Calculated properties

formula; space group; functional; result
CsNdHgTe₃; Cmcm, #63; r2SCAN+rVV10; "electron mass (along a) 0.22 m_e; electron mass (along c) 0.32 m_e; electron mass (along b) 0.50 m_e"
CaLa₂S₄; Pnma, #62; r2SCAN+rVV10; "electron mass (along b) 0.40 m_e; electron mass (along a) 0.71 m_e; electron mass (along c) 1.4 m_e"
Cd₃AsI₂Cl; Pm, #6; r2SCAN+rVV10; "electron mass (along b) 0.15 m_e; electron mass (at 2° from [10−1]) 0.18 m_e; electron mass (along [101]) 0.21 m_e"
RbLi₂InCl₆; R3̄, #148; r2SCAN+rVV10; "electron mass (in the ab plane) 0.97 m_e; electron mass (along c) 1.0 m_e"
Sr₂MgNpO₆; P2₁/c, #14; r2SCAN; "electron mass (at 6° from a) 18 m_e; electron mass (at 6° from the normal to the ab plane) 42 m_e; electron mass (along b) 50 m_e"
Mn₂ThO₆; C2/m, #12; r2SCAN+U; "electron mass (along b) 0.37 m_e; electron mass (along c) 5.1 m_e"
Rb₂BeH₄; Pnma, #62; r2SCAN; "electron mass (along b) 0.59 m_e; electron mass (along a) 0.65 m_e; electron mass (along c) 1.8 m_e"
AgCu(SeO₄)₂; P1̄, #2; r2SCAN; "electron mass (at 19° from b) 1.9 m_e; electron mass (at 14° from c) 12 m_e"